When CuGaCr₄Se₈ (copper gallium chromium selenide) in F4̄3m is calculated with r2SCAN, the site-projected magnetic moment of Cu is -0.09 Bohr magnetons, the site-projected magnetic moment of Ga is 0.03 Bohr magnetons and the site-projected magnetic moment of Cr is 2.91 Bohr magnetons.
When SrHfO3/SrHf0.25Sn0.75O3 on PrScO3(001) is calculated with a dielectric-dependent hybrid + spin-orbit coupling, the VBM of SrHfO₃ relative to SrHf₀.₂₅Sn₀.₇₅O₃ is 0.151 eV, the computed E_g(SrHfO₃) is 6.371 eV and the computed E_g(SrHf₀.₂₅Sn₀.₇₅O₃) is 5.359 eV.
We ran r2SCAN on Co₆PtNi₂Al₃ intermetallic in C2/m and found that its density of states within about 0.4 eV of the Fermi energy is 0.798 states/eV per atom, its spin polarisation in the vicinity of the Fermi level is -60.08 % and its maximum site-projected spin moment is 1.897 Bohr magnetons.
When Ba₂CeNiO₅ (barium cerium nickel oxide) in Cmc2₁ is calculated with r2SCAN+U shifted to the HSE06 gap, the refractive index in the long-wavelength limit is 2.02, the electronic dielectric constant is 4.08, the real part of the complex refractive index at 589 nm is 2.08, the long-wavelength birefringence is 0.133, the 589 nm birefringence is 0.153 and the Abbe coefficient is 22.
When Zn₂WMoO₆ (zinc tungsten molybdenum oxide) in P2₁/c is calculated with r2SCAN+U shifted to the HSE06 gap, the refractive index in the long-wavelength limit is 2.46, the electronic dielectric constant is 6.03, the real part of the complex refractive index at 589 nm is 2.89, the long-wavelength birefringence is 0.246, the 589 nm birefringence is 0.708 and the lowest photon energy with direct absorption coefficient α_dir ≥ 1 μm⁻¹ is 1.83 eV.
When BaUPO₂ in Cmcm is calculated with r2SCAN, the maximum local spin magnetic moment μ_spin within a sphere is 0.83 Bohr magnetons.
When LaY2Ni2B2N3 in I4/mmm is calculated with r2SCAN, the bulk modulus K is 170 GPa.
When substitutional bromine on the sulfur site (Br_S) in AsS₂ in P2₁ (Wyckoff position 2a (0.32, 0.51, 0.44)) is calculated with r2SCAN+rVV10 with HSE06 band edges, the ε(1+/1−) − E_v is 1.14 eV and the E_c − ε(1+/1−) is 0.92 eV.
When Ag₃₂HfZr₇Se₃₂ (silver hafnium zirconium selenide) in I4̄2m is calculated with HSEsol, the density is 6.20 g cm⁻³ and the signed distance to the hull of all other phases (positive above) is 23 meV per atom.
When the (116) surface of LaIr2Si in I41/amd is calculated with r2SCAN, the work function φ is 3.92 eV.
When MgPd₃Sb (magnesium palladium antimonide) in P2/m is calculated with r2SCAN, the lightness in the CIE L*a*b* color space is 80, the color coordinate a* is 0.00, the b* coordinate in CIELAB colour space is 3 and the CIE 1976 a,b chroma is 3.
When CrOF in Cmcm is calculated with r2SCAN+U+rVV10, the energy per unit area required to peel a layer from the bulk is 11.4 meV/Å², the E_exfol/atom is 22 meV per atom, the exfoliation energy E_exf referenced to a more stable stacking sequence is 26.4 meV/Å², the ionization potential of the 2D sheet is 7.40 eV and the E_vac − E_CBM (monolayer) is 4.93 eV.